## Ag2GeS3 in Cc, No. 9
DFT (r2SCAN) results
cell volume: 533.5 Å³
number of atoms in the cell: 24

## Hg3MgS4 in Amm2
DFT (r2SCAN) results
cell volume: 403.4 Å³
number of formula units Z: 2
volume per atom: 25.21 Å³

## ThV2O6 in C2/m
DFT (r2SCAN) results
cell volume (18 atoms): 220.0 Å³

## ordered Sn0.5Ge0.5O2 in Cmmm, No. 65
rev-vdW-DF2 results
cell volume: 134.2 Å³
number of atoms in the cell: 12

## Re8CuBe5 in P4/mmm, No. 123
DFT (r2SCAN) results
cell volume: 173.0 Å³
number of atoms in the cell: 14

## Sc4Sb3Te in Cmmm, No. 65
r2SCAN+rVV10 results
cell volume: 402.9 Å³
number of atoms in the cell: 16

## Sr2CuNi2V3O12 in C2/c
r2SCAN+U results
cell volume (160 atoms): 2008 Å³
volume per atom: 12.55 Å³

## Sc3RuGaAl2Ge2 in Amm2, No. 38
PET-OMat-S (machine-learned potential) results
cell volume (Z = 2): 318.3 Å³

## Eu2CrO3 in Immm, No. 71
r2SCAN+U results
cell volume (12 atoms): 170.0 Å³
volume per atom: 14.17 Å³

## Mg3SSe2 in P3m1
PET-MAD-S 1.6+D3(BJ) (machine-learned potential) results
cell volume (Z = 1): 148.1 Å³

## Y2In2Se3S3 in P1, No. 1
SevenNet-0 (machine-learned potential) results
cell volume (10 atoms): 264.3 Å³

## ordered Sn0.25Ge0.75O2 in C2/m, No. 12
DFT-PBEsol results
cell volume: 242.0 Å³
number of atoms in the cell: 24

## Si
DFT (r2SCAN) results
cell volume: 161.0 Å³
number of atoms in the cell: 8

## Ce6MnSi2S14 in P3, No. 143
DFT (r2SCAN) results
cell volume (Z = 1): 525.3 Å³
volume per atom: 22.84 Å³

## HgGaAlTe4 in I-4, No. 82
rMS-RPBEl results
cell volume: 472.4 Å³
number of atoms in the cell: 14
volume per atom: 33.75 Å³

## La3YO5Te in P3m1, No. 156
DFT (r2SCAN) results
cell volume (10 atoms): 185.3 Å³

## Hg4Se3S in Amm2
DFT (r2SCAN) results
cell volume: 482.3 Å³
number of atoms in the cell: 16
volume per atom: 30.14 Å³

## TaN in P-62m, No. 189
WC results
cell volume: 67.81 Å³
number of formula units Z: 3

## Cs2Rb6TeSe3 in Fmm2
DFT (r2SCAN) results
cell volume: 2273 Å³
number of atoms in the cell: 48
volume per atom: 47.35 Å³

## ordered Al1.5Ga0.5Te5 in P1, No. 1
r2SCAN+D3(BJ) results
cell volume (14 atoms): 453.4 Å³

## V2H in P42/nnm, No. 134
DFT (r2SCAN) results
cell volume (Z = 2): 58.32 Å³

## CaMnPt6Al2 in I4/mmm
DFT (r2SCAN) results
cell volume (Z = 2): 331.6 Å³
volume per atom: 16.58 Å³

## PbHg3Cd8S12 in P1, No. 1
HSEsol results
cell volume (24 atoms): 609.8 Å³

## TaTe2 in Fmm2, No. 42
HSE06+D3(BJ) results
cell volume: 297.3 Å³
number of formula units Z: 4